Simulation summary

## TiSnPtSe₆ [P312], 2D slab, layer count 4
DFT-LDA results
surface electron affinity: 5.73 eV

## (0 0 1) ordered Cs₀.₂Rb₀.₈Br surface [Immm], 12.2 Å thick
hybrid DFT (HSE06) results
surface electron affinity: 1.34 eV

## Ba2B2O5 [P21/c], (001) surface, ending in O over Ba, from the bulk band edges
DFT (r2SCAN) results
surface electron affinity: 0.09 eV

## (1 1 0) ordered In₀.₅Al₀.₅N surface [I4̄2d], outermost layer N, subsurface InAl, from the bulk band edges
DFT (r2SCAN) results
surface electron affinity: 4.02 eV